PdIr2Ti3 (P4/mmm) was studied in SevenNet-0 (machine-learned potential), where its bulk modulus B_0 equals 183 GPa.
rocksalt ZrB was studied in r²SCAN, where its bulk modulus B_0 equals 163 GPa.
Within r²SCAN, YAuAl2 (Cmcm) is found to have a bulk modulus B_0 of 104 GPa.
SrMg5P4 (P-3m1) was studied in r²SCAN, where its bulk modulus B_0 equals 62 GPa.
SrGe2O5 (Pbam) was studied in r²SCAN, where its bulk modulus B_0 equals 160 GPa.
Within SevenNet-l3i5 (machine-learned potential), AgTa4 (I4/m) (remark: doubtful: it relaxed to a cell whose proportions differ from the given one's by over 8%) is found to have a bulk modulus B_0 of 155 GPa.
Ta3SiTe6 (Pnma) was studied in r2SCAN+rVV10, where its bulk modulus B_0 equals 41 GPa.
Within r2SCAN+rVV10, nitromagnesite (Mg(NO3)2·6H2O) is found to have a bulk modulus B_0 of 24 GPa.
Within HISS, FeNbTa (Imma) is found to have a bulk modulus B_0 of 232 GPa.
GaTi2Ge3 (Amm2) was studied in r²SCAN, where its bulk modulus B_0 equals 119 GPa.
Ac5SrSe8 (I-4) was studied in r2SCAN+rVV10, where its bulk modulus B_0 equals 63 GPa.
Within r²SCAN, Sr2P4O12·6H2O (P-1) is found to have a bulk modulus B_0 of 43 GPa.